Calculated properties

Y5Rh6In (No. 71) by r²SCAN -> formation energy relative to the convex hull 13 meV/atom, cohesive energy (E_coh) 5.48 eV/atom, electronic DOS g(EF) 0.39 per eV per atom, bare Sommerfeld coefficient 11.0 mJ/(mol K²), volumetric mass density 8.46 g/cc
Ni3PdO6 (No. 146) by r2SCAN+U -> phonon entropy at 50 K 4 J/(mol K), phonon entropy at 100 K 26 J/(mol K), phonon entropy at 200 K 91 J/(mol K), phonon entropy at 298 K 155 J/(mol K), phonon entropy at 600 K 302 J/(mol K), phonon entropy at 1000 K 422 J/(mol K)
Sr2RhZn (No. 38) by PBEsol+DMFT -> coefficient of the T-linear term in the electronic heat capacity 5.024 mJ/(mol K²)
Fe3(O2)4(PO4)2 (No. 12) by r2SCAN+U -> formation energy relative to the convex hull 171 meV/atom, electronic DOS g(EF) 0.09 per eV per atom, bare Sommerfeld coefficient 4.4 mJ/(mol K²), volumetric mass density 3.22 g/cc
ZrAuIn (No. 194) by r²SCAN -> formation energy relative to the convex hull 111 meV/atom, cohesive energy (E_coh) 4.34 eV/atom, electronic DOS g(EF) 0.71 per eV per atom, bare Sommerfeld coefficient 5.01 mJ/(mol K²), volumetric mass density 11.07 g/cc, ΔHf (incl. SOC) -0.529 eV/atom
Al11O15N (No. 1) by r²SCAN -> isochoric molar heat capacity at 50 K 11 J/(mol K), isochoric molar heat capacity at 100 K 81 J/(mol K), isochoric molar heat capacity at 200 K 284 J/(mol K), isochoric molar heat capacity at 298 K 424 J/(mol K), isochoric molar heat capacity at 600 K 591 J/(mol K), isochoric molar heat capacity at 1000 K 643 J/(mol K)
ordered Mg0.5Zn1.5Ir (No. 65) by r²SCAN -> formation energy relative to the convex hull 85 meV/atom, cohesive energy (E_coh) 3.65 eV/atom, electronic DOS g(EF) 0.24 per eV per atom, bare Sommerfeld coefficient 1.68 mJ/(mol K²), volumetric mass density 11.71 g/cc, ΔHf (incl. SOC) -0.241 eV/atom
CaCoZnGa2 (No. 123) by r²SCAN -> formation energy relative to the convex hull 127 meV/atom, cohesive energy (E_coh) 3.05 eV/atom, electronic DOS g(EF) 0.26 per eV per atom, bare Sommerfeld coefficient 3.05 mJ/(mol K²), volumetric mass density 5.36 g/cc
Fe3Ni3Pt2 (No. 47) by r²SCAN -> formation energy relative to the convex hull 2 meV/atom, cohesive energy (E_coh) 5.16 eV/atom, electronic DOS g(EF) 0.54 per eV per atom, bare Sommerfeld coefficient 10.16 mJ/(mol K²), volumetric mass density 12.25 g/cc, ΔHf (incl. SOC) -0.239 eV/atom
Ti2WMoS8 (No. 44) by PBEsol+DMFT -> coefficient of the T-linear term in the electronic heat capacity 5.98 mJ/(mol K²)
Li2PdSi (No. 216) by r2SCAN, harmonic, at constant volume -> molar heat capacity at constant volume at 298 K (harmonic, r²SCAN) 84.4 J/(mol K)
Rh3Cu4 (No. 139) by r²SCAN -> formation energy relative to the convex hull 48 meV/atom, cohesive energy (E_coh) 4.51 eV/atom, electronic DOS g(EF) 0.82 per eV per atom, bare Sommerfeld coefficient 13.58 mJ/(mol K²), volumetric mass density 10.63 g/cc